Simulation summary

| Crystal | Symmetry | Method | Remark | Result |
|---|---|---|---|---|
| VGaRu$_2$ | P4/mmm | HSE06 | - | cell volume (Z = 1) 52.85 Å³; volume per atom 13.21 Å³ |
| Pb7SSe5Te | R3m | PBEsol | - | conventional cell volume (hexagonal axes, 42 atoms) 1203 Å³ |
| Y$_2$Ag$_3$Pt$_3$P$_2$ | Fmm2 | AM05 | - | volume of the unit cell 714.5 Å³; number of formula units Z 4 |
| Ag5Cu2 | I4/mmm | r2SCAN | - | cell volume V 218.6 Å³; number of formula units Z 2; volume per atom 15.62 Å³ |
| Ge$_2$TeSe | R-3m | r2SCAN+rVV10 | - | volume of the unit cell (hexagonal axes) 629.3 Å³; number of formula units Z 6 |
| Ag$_2$MgFeF$_7$ | Imma | r2SCAN+U | - | unit cell volume 579.0 Å³; number of atoms in the cell 44 |
| Tm$_5$S$_7$ | C2/m | r2SCAN+rVV10 | - | cell volume 558.0 Å³; number of formula units Z 2; volume per atom 23.25 Å³ |
| cesium molybdate (Cs$_2$MoO$_4$) | Fd-3m | r2SCAN | - | unit-cell volume (Z = 8) 1261 Å³ |
| NiLa3O | Pm-3m | PBEsol | - | volume of the unit cell (Z = 1) 116.3 Å³ |
| Ti$_4$MoN$_5$ | C2/m | PET-MAD-S 1.6 (machine-learned potential) | - | unit cell volume (20 atoms) 191.9 Å³ |
| Co$_4$PdRu$_3$ | P-6m2 | OFR2 | not the ground state | unit cell volume (Z = 1) 97.80 Å³; volume per atom 12.22 Å³ |
| yttrium sesquibromide (Y$_2$Br$_3$) | C2/m | r2SCAN+rVV10 | - | unit-cell volume (20 atoms) 589.6 Å³ |
| In$_3$PAs$_2$ | Pmm2 | GFN1-xTB (tight binding) | - | unit cell volume (12 atoms) 330.2 Å³ |
| Pb$_4$Si$_4$Ge$_3$C$_5$ | Imm2 | vdW-DF2 | - | unit-cell volume (Z = 2) 680.3 Å³; volume per atom 21.26 Å³ |
| TaAgAl$_2$ | I4/mmm | PET-OMat-S (machine-learned potential) | - | volume of the conventional unit cell (Z = 2) 134.5 Å³ |
| bismuth selenoiodide (BiSeI) | P2$_1$/m | HSE06+D3 | - | cell volume V (6 atoms) 220.6 Å³; volume per atom 36.77 Å³ |
| HgZnSSe | Pm | r2SCAN | - | unit cell volume (8 atoms) 193.4 Å³; volume per atom 24.18 Å³ |
| V$_6$Mo$_5$Pt | Immm | r2SCAN | - | unit cell volume 341.5 Å³; number of atoms in the cell 24 |
| MnSc$_7$W$_{12}$O$_{48}$ | P1 | r2SCAN | - | conventional cell volume (68 atoms) 1229 Å³; volume per atom 18.08 Å³ |
| ordered Si$_{0.125}$Ge$_{0.875}$ | P-43m | PBE | - | volume of the unit cell 187.3 Å³; number of atoms in the cell 8 |
| AgCu$_2$GaO$_4$ | I-42m | r2SCAN | - | cell volume V (16 atoms) 185.0 Å³ |
| KPtGe | Pnma | r2SCAN | - | unit cell volume 253.2 Å³; number of atoms in the cell 12 |
| PdPt$_2$ | P6$_3$/mmc | PBE | - | unit-cell volume (Z = 2) 94.81 Å³ |
| ordered Ga$_{0.5}$Al$_{0.5}$As | P3m1 | PET-OMat-S+D3(BJ) (machine-learned potential) | - | unit cell volume (4 atoms) 91.38 Å³; volume per atom 22.84 Å³ |
| PtPdGeSi | P2$_1$/m | PET-OMat-S (machine-learned potential) | - | volume of the conventional unit cell 128.2 Å³; number of formula units Z 2 |
| Mo3W | Fm-3m | PBEsol | - | unit cell volume 247.2 Å³; number of formula units Z 4 |
| MnGe$_2$ | Fmmm | PBEsol | not the ground state | cell volume V (24 atoms) 339.2 Å³ |
| Hf$_5$CrN$_6$ | C2/m | r2SCAN+rVV10 | not the ground state | cell volume 267.2 Å³; number of formula units Z 2 |
| Sc5Y2N7 | C2/m | MACE-MPA-0 (machine-learned potential) | - | conventional cell volume 350.8 Å³; number of atoms in the cell 28; volume per atom 12.53 Å³ |
| BiSbTe$_3$ | Immm | PBEsol | - | volume of the unit cell 632.4 Å³; number of atoms in the cell 20 |
| BiSbSe$_3$ | Cc | PBEsol | - | volume of the conventional unit cell 538.6 Å³; number of formula units Z 4 |
| LaIn$_2$BiSe$_4$ | P2/m | SOGGA | - | cell volume V 228.1 Å³; number of atoms in the cell 8 |